We ran r2SCAN+rVV10 on cubic Rb₂PtCl₆ (110) on cubic Lu₂Ti₂O₇ (110) and found that its work of separation W_sep is 0.571 J/m², its minimum distance across the interface d_min is 2.84 Å and its interface dipole Δ is 0.232 eV.
When cubic ZnGa₂O₄ (111) on rhombohedral ZrCl₂ (0001) is calculated with r2SCAN+rVV10, the work of separation W_sep is 0.515 J/m², the minimum distance across the interface d_min is 2.32 Å and the interface dipole Δ is 0.962 eV.
We ran r2SCAN+rVV10 on rhombohedral CuAlO₂ (011̄2) on orthorhombic CsPbBr₃ (010) and found that its work of separation W_sep is 0.638 J/m², its minimum distance across the interface d_min is 2.60 Å and its interface dipole Δ is -0.490 eV.
We ran r2SCAN+rVV10 on cubic CsCl (110) on tetragonal PbTiO₃ (100) and found that its work of separation W_sep is 0.623 J/m², its minimum distance across the interface d_min is 2.68 Å and its interface dipole Δ is -1.16 eV.